Calculated properties

Task: estimate the DFT-r2SCAN result for Nd5As4O12Cl3 (P2/c) (remark: 4f levels left out).
Answer: energy above hull 0.0 meV/atom and density 5.58 g/cm³

Q: What does r²SCAN+rVV10 give for Cs$_{2}$CdCl$_{2}$F$_{2}$ (I4/mmm, #139)?
A: The energy above hull is 13 meV/atom, the cohesive energy is 3.46 eV/atom and the density is 4.50 g/cm³.